DFT results

Crystal, Symmetry, Functional, L* (CIELAB colour), CIE a*, "CIELAB b* (+ yellow, − blue)", Chroma C*
SnCdLaH, P4/nmm, r2SCAN, 79, -2, -1, 2
Ir2W, Pnma, r2SCAN, 81, 0.00, -2, 2
In3Ag2Hf3, Immm, r2SCAN, 78, 1, 1, 1
Nb5NiRu6, Immm, r2SCAN, 82, 0.00, -2, 2
Al4NiFe2, I4/mmm, r2SCAN, 80, 2, 7, 8
PdSrP2, Cmcm, r2SCAN, 75, 0.00, 18, 18
Mo2NbTa2Ti4, P-1, r2SCAN, 77, 5, 1, 5
ZnY3N, Pnma, r2SCAN, 72, 1, -1, 1
B2 PdZr, -, r2SCAN, 83, 1, 47, 47
Au3PdBa3, Imm2, r2SCAN, 71, -3, 6, 7
CoFeTa, Imma, r2SCAN, 81, 0.00, 1, 1
NbHf3C2N2, R-3m, r2SCAN, 79, 14, 48, 50
Al3AuHf4, Pmm2, r2SCAN, 74, 2, 1, 3
Ni6B2P, Immm, r2SCAN, 78, -1, 4, 4
Ti3Rh2Ga3, P-62m, r2SCAN, 79, 3, 2, 4
WTi5C6, C2/m, r2SCAN, 71, -2, -4, 4